At the r2SCAN level, Zr4GaN3 [P63/mmc, #194] shows an absorption cross section per particle volume (C_abs/V) for a small sphere immersed in water, 400 to 700 nm of 20 μm²/μm³ and an absorption cross section per particle volume (C_abs/V) for a small sphere immersed in water, 700 to 1350 nm of 3.8 μm²/μm³.
According to r2SCAN, SrBa2Si6 [P6/mmm, #191] has an absorption cross section per particle volume (C_abs/V) for a small sphere immersed in water, 400 to 700 nm of 23 μm²/μm³ and an absorption cross section per particle volume (C_abs/V) for a small sphere immersed in water, 700 to 1350 nm of 7.3 μm²/μm³.
At the r2SCAN level, AlGa4Au3Ca2 [P-4m2, #115] shows an absorption cross section per particle volume (C_abs/V) for a small sphere immersed in water, 400 to 700 nm of 22 μm²/μm³ and an absorption cross section per particle volume (C_abs/V) for a small sphere immersed in water, 700 to 1350 nm of 5.7 μm²/μm³.
At the r2SCAN level, InRuNi2C [P4/mmm, #123] shows an absorption cross section per particle volume (C_abs/V) for a small sphere immersed in water, 400 to 700 nm of 18 μm²/μm³ and an absorption cross section per particle volume (C_abs/V) for a small sphere immersed in water, 700 to 1350 nm of 5.3 μm²/μm³.
At the r2SCAN level, Y3SiSe2 [Immm] shows an absorption cross section per particle volume (C_abs/V) for a small sphere immersed in water, 400 to 700 nm of 14 μm²/μm³ and an absorption cross section per particle volume (C_abs/V) for a small sphere immersed in water, 700 to 1350 nm of 14 μm²/μm³.